DFT results

Crystal  Symmetry  Case  Method  Direction-averaged surface stress (tensile positive) [N/m]
Te4 Zr5  I4/m  (1 0 0) surface plane, outermost layer Te, subsurface Zr  DFT-r2SCAN  -0.2
Au1 In4 S3  Pmmn  (0 0 1) surface plane, outermost layer 2 S, subsurface 2 In  r2SCAN+rVV10  1.2